## TaWMo2Co12 [#187]
optPBE-vdW results
remark: another spin order may be lower
net magnetisation: 3.30 μB per formula unit

## TlSbP2Se6 [#163]
r2SCAN+rVV10 results
net moment: 0.00 μB/formula unit

## Ag2CrV2Te6 [C2/m]
r2SCAN+rVV10 results
net moment per formula unit: 6.64 μB

## Ba2CuS2Cl2 [#139]
r2SCAN+rVV10 results
total magnetic moment: 0.00 μB/formula unit

## Li2CoTiO4 [#12]
DFT (r2SCAN) results
remark: another spin order may be lower
net moment: 3.00 μB/formula unit

## Ni3CuBe2Zn [#107]
DFT (r2SCAN) results
net moment per formula unit: 0.00 μB

## Cr2Mo4O9 [#60]
r2SCAN+U results
net magnetic moment: 0.00 μB per formula unit

## Sc2Ni2Sn [P4/mbm]
DFT (PBE) results
total spin moment: 0.00 μB/formula unit

## W2NiRu [#59]
revTPSS results
magnetic moment: 0.00 μB per formula unit

## Pu2OSeBr2 [#26]
r2SCAN+rVV10 results
total spin moment: 10.00 μB/formula unit

## CrTiN2 [#123]
DFT (PBE) results
remark: other calculations of this phase find no net moment
magnetic moment: 2.40 μB per formula unit

## KTiSe2 [#166]
DFT (r2SCAN) results
remark: the magnetic order is undecided
total magnetic moment per formula unit: 0.00 μB

## HfTaPd6 [#194]
DFT (r2SCAN) results
magnetic moment: 0.00 μB per formula unit

## Ta2Co8NiGa [#156]
TM results
remark: another spin order may be lower
net magnetic moment: 6.75 μB/formula unit

## R-phase BiFeO3
TPSS results
magnetic moment: 0.00 μB/formula unit

## RhRu2O6 [#12]
DFT (r2SCAN) results
net magnetic moment: 0.00 μB/formula unit